compound & symmetry & theory & result \\
\hline
La$_2$Rh$_3$ZnGe$_4$ & P$\bar{4}$m2, #115 & r²SCAN & Zn quadrupolar coupling constant C$_Q$ (absolute value) 2.27 MHz; highest pure quadrupole resonance frequency of zinc 0.682 MHz \\
NaLiSnAs2 & C2/m & r²SCAN+rVV10 & Li quadrupolar coupling constant C$_Q$ (absolute value) 0.083 MHz; highest pure quadrupole resonance frequency of lithium 0.047 MHz; main component V$_{zz}$ of the EFG tensor at Sn 6.17 ×10²¹ V/m²; η$_Q$(Sn) 0.51 \\